Simulation summary

Ba3Pd3Zn (Cmcm)
functional: r2SCAN meta-GGA
ω_p: 2.33 eV
√⟨v_F²⟩: 3.34 ×10⁵ m/s
ρλ: 32.7 ×10⁻¹⁶ Ω m²
ħω_p,min: 2.14 eV
maximum plasma frequency: 2.63 eV
ρλ along the most favorable axis: 26.0 ×10⁻¹⁶ Ω m²

Ag2AlGaTe4 (Pc)
functional: AM05
calculated smallest direct gap: 0.677 eV

Ag2PoBr8 (C2/m)
functional: r2SCAN+rVV10
Ag-site V_zz: 10.7 ×10²¹ V/m²
asymmetry parameter η of the Ag EFG tensor: 0.43
Po-site V_zz: 9.19 ×10²¹ V/m²
asymmetry parameter η of the Po EFG tensor: 0.77

Nb3Al2C (P4132)
functional: r2SCAN meta-GGA
elastic constant C11: 345 GPa
elastic constant C12: 127 GPa
elastic constant C44: 134 GPa

BiScV2O8 (P-3m1)
functional: r2SCAN meta-GGA
electron density-of-states effective mass: 4.1 m₀
conduction band effective density of states N_c at 300 K: 2.1e+20 cm^-3
CB1–CB2 separation: 0.00 eV
hole effective mass: 1.7 m₀
valence band DOS mass: 3.5 m₀
effective valence band density of states (300 K): 1.6e+20 cm^-3

BiCrO4F (C2/m)
functional: r2SCAN meta-GGA
average self-force constant of Bi: 167 N/m
average self-force constant of Cr: 983 N/m
average self-force constant of O: 246 N/m
average self-force constant of F: 86 N/m

C8H7KO2Se (P21/c)
functional: r2SCAN+rVV10
pressure coefficient of the band gap dE_g/dP: -44.5 meV/GPa
calculated change in band gap per unit volumetric strain: 0.61 eV
calculated direct band gap deformation potential ∂E_g,dir/∂ln V: 0.54 eV
modulus of hydrostatic compression: 13.8 GPa

RhIr2Zn (C2/m)
functional: r2SCAN meta-GGA
reflectance at a wavelength of 450 nm: 65 %
reflectance at a wavelength of 550 nm: 69 %
reflectance at a wavelength of 633 nm: 73 %
reflectance at a wavelength of 650 nm: 74 %

BaNi5Ge3 (Cmcm)
functional: r2SCAN meta-GGA
product of resistivity and electron mean free path along the least favourable axis: 27.5 ×10⁻¹⁶ Ω m²

LaAuGa2 (R-3m)
functional: DFT (PBEsol)
minimum optical phonon frequency ω_min at the Γ point (imaginary modes negative): 74.65 1/cm

I41/amd Mo2N(101) on Pm-3m MgAu(110)
functional: r2SCAN+rVV10
work of separation (WoS): 2.87 J/m2
minimum atom–atom distance between film and substrate: 2.61 Å
Φ(Mo2N) − Φ(MgAu): -0.41 eV

Ge2ON2 (C2/c)
functional: HSE06 hybrid DFT
calculated direct band gap: 4.11 eV
calculated electronic band gap E_g with SOC included: 3.95 eV

CdMg3O4 (P-4m2)
functional: PET-OMat-S (machine-learned potential)
remark: without LO-TO splitting
top zone-centre optical mode: 600 1/cm

Ba2I3Br (C2/m)
functional: r2SCAN+rVV10
square root of the per-axis mean-square displacement (MSD) of Ba at 298 K: 0.160 Å
square root of the per-axis mean-square displacement (MSD) of I at 298 K: 0.170 Å
square root of the per-axis mean-square displacement (MSD) of Br at 298 K: 0.157 Å

InAl2P3 (Cc), temperature: 300 K
functional: r2SCAN meta-GGA
size of cubic forces relative to harmonic forces in per cent for classical thermal motion: 16
Γ_4ph as a percentage of Γ_total for heat-carrying phonons: 6
wave-like tunneling share of κ_L in percent: 0.00

Ge2S3Se (Cm)
functional: rVV10
cell parameter a: 10.79 Å
length of lattice vector b: 6.021 Å
unit cell dimension c: 5.882 Å
ρ: 3.299 g/cc
nearest-neighbor distance averaged over all atoms: 2.296 Å
conventional unit cell angle β: 122.4 deg